DFT results

| Formula | Space group | Theory | D(E) averaged from about 0.2 eV below to about 0.2 eV above E$_{F}$ [states/eV per atom] | Mean carrier speed at the Fermi energy [10⁵ m/s] | Hill shear modulus [GPa] | Polycrystalline Young's modulus (Hill) [GPa] | C$_{11}$ [GPa] | C$_{12}$ [GPa] |
|---|---|---|---|---|---|---|---|---|
| Au$_{2}$CuSn intermetallic | P4/mmm | PBEsol | 0.314 | 10.12 | 18.34 | 52.55 | 160.0 | 110.5 |